First-principles data

Compound  Symmetry  Case  Functional  Lowest dipole-allowed exciton energy [eV]
BaPdO3  P6_322, no. 182  -  HSE06+BSE  3.116
ruthenium tetraoxide  C2/c, no. 15  -  G0W0+BSE  3.679
PdPtSe2O6  P-1  -1% uniaxial strain along [001]  HSE06+BSE  2.352